Q: What does r²SCAN give for TiTa2C3 (space group Immm)?
A: The CV at 50 K is 16.8 J/(mol K), the CV at 100 K is 45.0 J/(mol K), the CV at 200 K is 82.8 J/(mol K), the CV at 298 K is 108.0 J/(mol K), the CV at 600 K is 136.2 J/(mol K) and the CV at 1000 K is 144.6 J/(mol K).

Task: estimate the r²SCAN result for Si3As4 (space group P-43m).
Answer: CV at 50 K 38.5 J/(mol K), CV at 100 K 84.7 J/(mol K), CV at 200 K 135.1 J/(mol K), CV at 298 K 154.0 J/(mol K), CV at 600 K 168.7 J/(mol K) and CV at 1000 K 172.2 J/(mol K)

Task: estimate the r2SCAN+U result for CsNiF3 (space group R-3m).
Answer: CV at 50 K 30.0 J/(mol K), CV at 100 K 63.5 J/(mol K), CV at 200 K 98.5 J/(mol K), CV at 298 K 111.5 J/(mol K), CV at 600 K 121.0 J/(mol K) and CV at 1000 K 123.5 J/(mol K)

Q: What does r²SCAN give for Sr3Zn2P4 (space group C2/m)?
A: The CV at 50 K is 64.8 J/(mol K), the CV at 100 K is 140.4 J/(mol K), the CV at 200 K is 194.4 J/(mol K), the CV at 298 K is 209.7 J/(mol K), the CV at 600 K is 220.5 J/(mol K) and the CV at 1000 K is 223.2 J/(mol K).

Task: estimate the r²SCAN result for Fe2MnSi (space group Fm-3m).
Answer: CV at 50 K 6.8 J/(mol K), CV at 100 K 35.6 J/(mol K), CV at 200 K 73.2 J/(mol K), CV at 298 K 86.4 J/(mol K), CV at 600 K 96.0 J/(mol K) and CV at 1000 K 98.4 J/(mol K)

Q: What does r²SCAN give for TmWO4Cl (space group P-1)?
A: The CV at 50 K is 35.7 J/(mol K), the CV at 100 K is 77.0 J/(mol K), the CV at 200 K is 118.3 J/(mol K), the CV at 298 K is 137.2 J/(mol K), the CV at 600 K is 161.0 J/(mol K) and the CV at 1000 K is 169.4 J/(mol K).

Task: estimate the r²SCAN result for HgCo(SCN)4 (space group I-4).
Answer: CV at 50 K 88 J/(mol K), CV at 100 K 153 J/(mol K), CV at 200 K 224 J/(mol K), CV at 298 K 259 J/(mol K), CV at 600 K 302 J/(mol K) and CV at 1000 K 325 J/(mol K)

Task: estimate the r²SCAN result for Rb3AuGe4 (space group Pmmn).
Answer: CV at 50 K 112.8 J/(mol K), CV at 100 K 161.6 J/(mol K), CV at 200 K 188.0 J/(mol K), CV at 298 K 193.6 J/(mol K), CV at 600 K 198.4 J/(mol K) and CV at 1000 K 199.2 J/(mol K)

Q: What does r²SCAN give for cubic antiperovskite Ca3SnO?
A: The CV at 50 K is 30.5 J/(mol K), the CV at 100 K is 71.0 J/(mol K), the CV at 200 K is 104.5 J/(mol K), the CV at 298 K is 114.5 J/(mol K), the CV at 600 K is 122.0 J/(mol K) and the CV at 1000 K is 124.0 J/(mol K).

Task: estimate the r²SCAN result for Ca2N2F (space group C2/c).
Answer: CV at 50 K 13.0 J/(mol K), CV at 100 K 43.5 J/(mol K), CV at 200 K 83.5 J/(mol K), CV at 298 K 100.0 J/(mol K), CV at 600 K 116.5 J/(mol K) and CV at 1000 K 121.5 J/(mol K)

Q: What does r²SCAN give for Gd2Ti2O7 pyrochlore?
A: The CV at 50 K is 43 J/(mol K), the CV at 100 K is 94 J/(mol K), the CV at 200 K is 174 J/(mol K), the CV at 298 K is 216 J/(mol K), the CV at 600 K is 256 J/(mol K) and the CV at 1000 K is 267 J/(mol K).

Q: What does r2SCAN+U+rVV10 give for CsW3Br3Cl4 (space group P-31c)?
A: The CV at 50 K is 98 J/(mol K), the CV at 100 K is 177 J/(mol K), the CV at 200 K is 240 J/(mol K), the CV at 298 K is 257 J/(mol K), the CV at 600 K is 270 J/(mol K) and the CV at 1000 K is 273 J/(mol K).